- ReBe₂ (space group P6₃/mmc, No. 194), (101̄0) surface plane, 7.5 Å film: r²SCAN calculated electronic band gap 0.00 eV